Calculated properties

Task: estimate the HSE result for C on N's site in ScWN3 (space group P21/m) (site 2e at 0.63 0.25 0.11).
Answer: transition level above valence band (0/-1) 0.93 eV and transition level below conduction band (0/-1) 1.66 eV